Q: What does rev-vdW-DF2 give for a neutral In antisite on the Al site (next to 4 Sb) in AlIn2PSb2 (P3m1, no. 156) (48-atom cell, from the pure elements) (remark: doubtful: it includes the strain energy of another functional's geometry)?
A: The formation energy is 0.3 eV.

Task: estimate the MACE-MPA-0+D3(BJ) (machine-learned potential) result for a neutral As-on-In antisite (site 8 of 8) in In8PAs3Sb4 (Pm) (32-atom cell, from the pure elements).
Answer: formation energy 1.2 eV

Q: What does HSE06 hybrid DFT give for a neutral vacant Fe site (site 2 of 3) in Co6Fe5Si (Immm, no. 71) (24-atom cell, from the pure elements) (remark: doubtful: it includes the strain energy of another functional's geometry)?
A: The formation energy is 3.8 eV.

Q: What does WC give for a neutral Zn antisite on the Cd site (site 1 of 3) in Cd3Se3TeZn (Pm, no. 6) (32-atom cell, from the pure elements) (remark: doubtful: it includes the strain energy of another functional's geometry)?
A: The formation energy is 0.0 eV.

Task: estimate the r2SCAN meta-GGA result for a neutral vacant C site in C5Y4 (Pbam, no. 55) (site 4h at 0.1 0.66 0.5, C-rich).
Answer: formation energy 1.4 eV

Q: What does SevenNet-0 (machine-learned potential) give for a neutral Nb antisite on the Ru site (site 1 of 2) in Nb5Ru3 (P4/mmm, no. 123) (32-atom cell, Ru-rich)?
A: The formation energy is 0.7 eV.

Q: What does r2SCAN meta-GGA give for a neutral vacant Mo site (next to 1 C and 2 N) in C2Mo3N2Ti5 (C2, no. 5) (36-atom cell, from the pure elements)?
A: The formation energy is 2.6 eV.

Q: What does r²SCAN+D3(BJ) give for a neutral vacant Se site (site 2 of 4) in MgS4Se4Zn7 (P1, no. 1) (32-atom cell, from the pure elements) (remark: doubtful: it includes the strain energy of another functional's geometry)?
A: The formation energy is 3.9 eV.

Task: estimate the r2SCAN meta-GGA result for a neutral vacant Ni site in As2Ni2Sr (I4/mmm, no. 139) (Ni-rich).
Answer: formation energy 0.6 eV

Q: What does MACE-MPA-0 (machine-learned potential) give for a neutral Y antisite on the Zn site in LaRu2YZn (Imm2, no. 44) (30-atom cell, from the pure elements)?
A: The formation energy is 0.3 eV.

Task: estimate the r2SCAN meta-GGA result for a neutral Sb vacancy (site 3 of 3) in InGa5P3Sb3 (P1) (24-atom cell, from the pure elements).
Answer: formation energy 2.7 eV

Task: estimate the r2SCAN meta-GGA result for a neutral vacant Sn site (next to 3 Ge and 1 Sn) in GeSiSn2 (Cm, no. 8) (24-atom cell, from the pure elements).
Answer: formation energy 2.5 eV